Computed values

We ran r2SCAN+rVV10 on Pt2ThO6 (P21/m) and found that its volume of the unit cell is 228.4 Å³ and its number of formula units Z is 2.
When Al2BiLuO6 (P4/mmm) is calculated with SevenNet-l3i5 (machine-learned potential), the volume of the unit cell is 104.2 Å³, the number of atoms in the cell is 10 and the volume per atom is 10.42 Å³.
When SnCuAu2 (R3m) is calculated with r2SCAN, the volume of the unit cell (hexagonal axes, 12 atoms) is 227.0 Å³.
When PrB6 (Pm-3m) is calculated with PBEsol, the volume of the unit cell is 69.93 Å³ and the number of atoms in the cell is 7.
When Hg3Tl2Te4 (P2_1) is calculated with r2SCAN+rVV10, the volume of the unit cell is 580.5 Å³ and the number of formula units Z is 2.
We ran PET-MAD-S 1.6 (machine-learned potential) on Ti2MoRu (P4/mmm) and found that its volume of the unit cell is 60.84 Å³ and its number of atoms in the cell is 4.
When AlPd2La (R-3m) is calculated with HSE12s, the volume of the unit cell (hexagonal axes, Z = 3) is 250.6 Å³.
When Cu3Hf8Y2Ca3SrTe6 (I4/mmm) is calculated with r2SCAN, the volume of the unit cell (Z = 4) is 2359 Å³ and the volume per atom is 25.64 Å³.
When TiYAsO (P4/nmm) is calculated with r2SCAN, the volume of the unit cell (Z = 2) is 139.6 Å³.
When InBSH4 (F-43m) is calculated with PBE, the volume of the unit cell is 291.1 Å³, the number of formula units Z is 4 and the volume per atom is 10.40 Å³.
We ran PBE on NaPSe2 (C2/m) and found that its volume of the unit cell (Z = 4) is 450.7 Å³.
We ran PBEsol on ordered ZnS0.25Se0.75 (P-43m) and found that its volume of the unit cell is 172.6 Å³ and its number of atoms in the cell is 8.